Computed values

formula & method & remark & electron Schottky barrier [eV] & hole Schottky barrier [eV] \\
\hline
interface between Ti5Si3 and Si(110), with S segregated at the interface & r²SCAN with HSE06 band edges & this method failed its lab check & 0.31 & 0.80 \\